First-principles data

Q: What does DFT-r2SCAN give for Ni₃Cu₄Zn in C2/m?
A: The Ni 3d partial density of states at the Fermi level per eV per Ni atom is 0.92, the Cu 3d partial density of states at the Fermi level per eV per Cu atom is 0.13 and the Zn 3d partial density of states at the Fermi level per eV per Zn atom is 0.009.

Q: What does PBEsol+DMFT give for Ba2Mn3O5 in Immm?
A: The maximum long-time d-shell magnetic moment in the paramagnetic phase is 4.799 μB and the largest instantaneous d-shell magnetic moment is 4.820 μB.

Task: estimate the DFT-r2SCAN result for Sc₃VFe₈ in R3m.
Answer: principal EFG component V_zz at the V site -0.43 ×10²¹ V/m², quadrupole asymmetry parameter for vanadium 0.00, magnitude of e²qQ/h at the V site 0.543 MHz and highest ν_NQR(V) 0.116 MHz

Task: estimate the DFT-r2SCAN result for NiCuAuZn in Pmmm.
Answer: Drude plasma energy ħΩ_p 5.36 eV, Fermi-surface rms average of v_F 7.75 ×10⁵ m/s, product of electrical resistivity ρ and carrier mean free path λ 14.1 ×10⁻¹⁶ Ω m², lowest Drude plasma frequency 4.12 eV, maximum plasma energy ħω_p 6.07 eV and ρλ product along the best axis 10.9 ×10⁻¹⁶ Ω m²

Task: estimate the r2SCAN+rVV10 result for RbPrTe4 in P4/nbm.
Answer: ab-plane effective electron mass 0.36 m_0 and electron effective mass along the c axis 4.8 m_0

Q: What does r2SCAN+rVV10 give for Si₂₇.₉Li₁₀.₉O₆₁.₂ glass (remark: a learned potential made the glass)?
A: The κ_min (Cahill-Pohl, 300 K) is 1.0 W m⁻¹ K⁻¹, the Cahill–Pohl κ_min(T → ∞) is 1.2 W m⁻¹ K⁻¹, the longitudinal sound velocity is 5.51 km/s and the transverse sound velocity is 3.36 km/s.

Task: estimate the r2SCAN+rVV10 with HSE06 band edges result for a Sn-on-Cd antisite in BeCdSn₂As₄ in I4̄ (at the chemical potential limit most favorable to the defect) (remark: further charges may be stable).
Answer: E_form (E_F at midgap) 0.50 eV

Task: estimate the DFT (LDA) result for SrCd2F6 in P-31m.
Answer: frequency of the lowest Γ-point optical mode (negative values denote imaginary frequencies) 52.16 1/cm, orientationally averaged electronic relative permittivity ε_r,∞ 2.423, directionally averaged long-wavelength refractive index 1.557 and linear birefringence (e-ray index minus o-ray index) -0.059

Task: estimate the r2SCAN-L result for rock-salt zirconium mononitride in Fm3̄m (biaxially strained by -1.6% in the (111) plane) (remark: doubtful).
Answer: strain energy E_s 8.268 meV/atom

Q: What does DFT-r2SCAN give for Cs₂PdC₂ in P3̄m1 (calculated at 300 K)?
A: The grain-interior phonon thermal conductivity parallel to a at 100 nm grain size is 0.96 W m⁻¹ K⁻¹, the b-axis κ_ph within one 100 nm crystallite is 0.96 W m⁻¹ K⁻¹ and the c-axis κ_ph within one 100 nm crystallite is 9.9 W m⁻¹ K⁻¹.

Q: What does DFT-r2SCAN give for InGa₂Al₂ in C2/m?
A: The free-carrier plasma energy without interband screening is 6.46 eV, the lowest of the three principal unscreened plasma energies is 5.23 eV, the lowest bulk plasmon energy is 13.33 eV, the plasmonic figure of merit −ε′/ε″ at 633 nm is 0.58, the α_s (opaque sample) is 24 % and the light transmittance τ_v of a 10 nm layer is 7 %.

Task: estimate the DFT-HSE06 result for a defect pair of Y substituting for La and Sr substituting for La in hexagonal lanthana (remark: the host may rearrange around Sr_La–Y_La(+1)).
Answer: pairing energy (Sr_La[0] + Y_La[+] -> (Sr_La-Y_La)[+], > 0 is attractive) 0.22 eV

Task: estimate the DFT-r2SCAN result for LiCd₃ in P6₃/mmc.
Answer: reflectivity for light of wavelength 450 nm 78 %, reflectivity for light of wavelength 550 nm 83 %, reflectivity for light of wavelength 633 nm 84 % and reflectivity for light of wavelength 650 nm 84 %

Q: What does r2SCAN + SOC give for n-type conduction in AgZnInSe₃ in Cm (remark: The undoped crystal's own electrons and holes change the coefficient by 10 μV/K or more up to 10¹⁸ per cm³ at 600 K and up to 10¹⁸ at 900 K, and the second set's often at heavier doping and lower temperature too. Those values hang on the gap, and on giving electrons and holes the same relaxation time. r2SCAN usually makes a gap too narrow. HSE06 gives these bands a gap of 0.93 eV)?
A: The Seebeck coefficient at 900 K and a carrier concentration of 1e+18 cm⁻³ is -166 uV/K, the Seebeck coefficient at 900 K and a carrier concentration of 1e+19 cm⁻³ is -158 uV/K and the Seebeck coefficient at 900 K and a carrier concentration of 1e+20 cm⁻³ is -63 uV/K.

Q: What does DFT-PBEsol give for KSbTe₂ in R3̄m?
A: The ΔH_f is -0.50 eV per atom.

Task: estimate the r2SCAN+rVV10 result for Rb2CaCuCl5 in Cmc21.
Answer: principal EFG component V_zz at the Ca site 1.29 ×10²¹ V/m², quadrupole asymmetry parameter for calcium 0.84, magnitude of e²qQ/h at the Ca site 1.28 MHz, highest ν_NQR(Ca) 0.253 MHz, principal EFG component V_zz at the Cu site 5.90 ×10²¹ V/m² and quadrupole asymmetry parameter for copper 0.34